Calculated properties

r2SCAN gives YHfRh2 (space group P4/mmm) (remark: metallic, and in good metals electrons carry most of the heat) a B/G of 3.56, a longitudinal sound velocity vL of 4.34 km s⁻¹, a S-wave velocity VS of 1.96 km s⁻¹, a vm of 2.21 km s⁻¹, a Debye temperature of 249 K and a κ_min of 0.65 W/(m·K).

HSE06 gives ilmenite-type KSbO₃ a calculated Eg (direct) of 4.92 eV.

DD-RSH-CAM gives 3R-AlCuO₂ a calculated E_gap of 4.24 eV.

r²SCAN+rVV10 predicts that C₃H₆ClN₃ (space group P2₁/c) has an average electron effective mass of 6.60 m0.

r2SCAN gives Cd₃Ag₃Y₂ (space group R3m) a distance between the nearest silver and cadmium atoms of 2.96 Å, a distance between the nearest yttrium and silver atoms of 2.99 Å and a nearest-neighbour Cd–Cd distance of 3.03 Å.

r²SCAN+rVV10 predicts that MoMnIr6 (space group P-6m2) has a max. atomic moment of 3.48 Bohr magnetons, a μ_0M_s of 0.00 T, an abs(P(EF)) of 0.00 % and a min(E_non-FM) − EFM of -103 meV per magnetic atom.

r²SCAN+rVV10 with HSE06 band edges predicts that the hexagonal MoSe₂(0001)/monoclinic AlGa₃N₄(010) [wurtzite (11-20)] heterojunction has a valence band lineup (MoSe₂ measured from AlGa₃N₄) of 0.97 eV and a conduction band lineup (MoSe₂ measured from AlGa₃N₄) of -1.36 eV.

r2SCAN predicts that PtLaGe (space group I4₁md) has a percentage lattice strain Δa/a at 1% volume dilatation of 0.41 and a percent c-axis strain at 1% volumetric strain of 0.19.

r2SCAN gives PmNd₂CeN₄ (space group P2/m) a μ_tot (excl. Nd 4f and Pm 4f moments) of 0.47 μB per formula unit, a magnetisation with the Nd and Pm 4f moments removed of 0.041 T and a P(EF) (%) without the 4f moments of Nd and Pm of 72.

HSE06 predicts that a defect pair of a chlorine substitutional on carbon and a nitrogen substitutional on carbon (Cl_C–N_C) in 4H-SiC (space group P6₃mc) has an ε(0/-) − Ev of 3.06 eV and an Ec − ε(0/-) of 0.08 eV.

r²SCAN + spin-orbit coupling predicts that Sn₃ZnNi₁₂ (space group P4/mmm) has a spin magnetisation of 0.14 T.

r2SCAN predicts that B2 CoSc has a minimum swap energy ΔE_swap over pairs of unlike atoms of 3.01 eV.